{"compound": "orthorhombic Ga6YCa", "space_group": "Pmm2, No. 25", "method": "DFT (r2SCAN)", "hyperbolic window width [eV]": 0.00, "mean imaginary dielectric constant ε₂ due to interband transitions at wavelengths of 800 to 2500 nm": 50}
{"compound": "Fe3Co", "space_group": "Cmmm", "method": "DFT (r2SCAN)", "hyperbolic window width [eV]": 0.00, "mean imaginary dielectric constant ε₂ due to interband transitions at wavelengths of 800 to 2500 nm": 26}
{"compound": "tetragonal GaNbPd2", "space_group": "P4/mmm, No. 123", "method": "DFT (r2SCAN)", "hyperbolic window width [eV]": 0.00, "mean imaginary dielectric constant ε₂ due to interband transitions at wavelengths of 800 to 2500 nm": 27}
{"compound": "C14 Ru2Sc", "method": "DFT (r2SCAN)", "hyperbolic window width [eV]": 0.00, "mean imaginary dielectric constant ε₂ due to interband transitions at wavelengths of 800 to 2500 nm": 54}
{"compound": "orthorhombic RhNiO2", "space_group": "Pmmm, No. 47", "method": "r2SCAN+U", "hyperbolic window width [eV]": 0.89, "mean imaginary dielectric constant ε₂ due to interband transitions at wavelengths of 800 to 2500 nm": 7.9}
{"compound": "tetragonal ZnRh4La2Si3", "space_group": "P-4m2, No. 115", "method": "DFT (r2SCAN)", "hyperbolic window width [eV]": 0.00, "mean imaginary dielectric constant ε₂ due to interband transitions at wavelengths of 800 to 2500 nm": 38}
{"compound": "tetragonal ZrHf4N4", "space_group": "I4/m, No. 87", "method": "DFT (r2SCAN)", "hyperbolic window width [eV]": 0.00, "mean imaginary dielectric constant ε₂ due to interband transitions at wavelengths of 800 to 2500 nm": 39}
{"compound": "orthorhombic Cu10MgY", "space_group": "Pmmm, No. 47", "method": "DFT (r2SCAN)", "hyperbolic window width [eV]": 0.00, "mean imaginary dielectric constant ε₂ due to interband transitions at wavelengths of 800 to 2500 nm": 45}
{"compound": "EuAuIn4", "space_group": "Cmcm", "method": "DFT (r2SCAN)", "hyperbolic window width [eV]": 0.00, "mean imaginary dielectric constant ε₂ due to interband transitions at wavelengths of 800 to 2500 nm": 56}
{"compound": "hexagonal CuNi4Y", "space_group": "P-6m2, No. 187", "method": "DFT (r2SCAN)", "hyperbolic window width [eV]": 0.00, "mean imaginary dielectric constant ε₂ due to interband transitions at wavelengths of 800 to 2500 nm": 49}
{"compound": "tetragonal ZnMgSr", "space_group": "P4/nmm, No. 129", "method": "DFT (r2SCAN)", "hyperbolic window width [eV]": 0.00, "mean imaginary dielectric constant ε₂ due to interband transitions at wavelengths of 800 to 2500 nm": 26}
{"compound": "monoclinic Bi5In4Mg3", "space_group": "C2/m, No. 12", "method": "r2SCAN+rVV10", "hyperbolic window width [eV]": 0.00, "mean imaginary dielectric constant ε₂ due to interband transitions at wavelengths of 800 to 2500 nm": 54}
{"compound": "BaPd2Ga", "space_group": "P63/mmc", "method": "DFT (r2SCAN)", "hyperbolic window width [eV]": 0.00, "mean imaginary dielectric constant ε₂ due to interband transitions at wavelengths of 800 to 2500 nm": 22}
{"compound": "orthorhombic Ni2CoFe", "space_group": "Cmmm, No. 65", "method": "DFT (r2SCAN)", "hyperbolic window width [eV]": 0.00, "mean imaginary dielectric constant ε₂ due to interband transitions at wavelengths of 800 to 2500 nm": 29}
{"compound": "tetragonal Ta2Se", "space_group": "P4/nmm, No. 129", "method": "r2SCAN+rVV10", "hyperbolic window width [eV]": 0.00, "mean imaginary dielectric constant ε₂ due to interband transitions at wavelengths of 800 to 2500 nm": 37}
{"compound": "orthorhombic AlGa3Sr2", "space_group": "Fmmm, No. 69", "method": "DFT (r2SCAN)", "hyperbolic window width [eV]": 0.00, "mean imaginary dielectric constant ε₂ due to interband transitions at wavelengths of 800 to 2500 nm": 16}
{"compound": "Sr2PdBi3", "space_group": "Pmm2", "method": "r2SCAN+rVV10", "hyperbolic window width [eV]": 0.38, "mean imaginary dielectric constant ε₂ due to interband transitions at wavelengths of 800 to 2500 nm": 21}
{"compound": "orthorhombic Ga2AgY6", "space_group": "Immm, No. 71", "method": "DFT (r2SCAN)", "hyperbolic window width [eV]": 0.00, "mean imaginary dielectric constant ε₂ due to interband transitions at wavelengths of 800 to 2500 nm": 37}
{"compound": "tetragonal Pt2Mg9Ca", "space_group": "I41/amd, No. 141", "method": "DFT (r2SCAN)", "hyperbolic window width [eV]": 0.00, "mean imaginary dielectric constant ε₂ due to interband transitions at wavelengths of 800 to 2500 nm": 49}
{"compound": "tetragonal PtPd6Rh", "space_group": "P4/mmm, No. 123", "method": "DFT (r2SCAN)", "hyperbolic window width [eV]": 0.00, "mean imaginary dielectric constant ε₂ due to interband transitions at wavelengths of 800 to 2500 nm": 54}
{"compound": "Zr3CuO", "space_group": "Cmcm", "method": "DFT (r2SCAN)", "hyperbolic window width [eV]": 0.00, "mean imaginary dielectric constant ε₂ due to interband transitions at wavelengths of 800 to 2500 nm": 29}
{"compound": "orthorhombic Zn2IrMgLa", "space_group": "Imm2, No. 44", "method": "DFT (r2SCAN)", "hyperbolic window width [eV]": 0.00, "mean imaginary dielectric constant ε₂ due to interband transitions at wavelengths of 800 to 2500 nm": 50}
{"compound": "orthorhombic AlZn2Sr", "space_group": "Cmcm, No. 63", "method": "DFT (r2SCAN)", "hyperbolic window width [eV]": 0.00, "mean imaginary dielectric constant ε₂ due to interband transitions at wavelengths of 800 to 2500 nm": 26}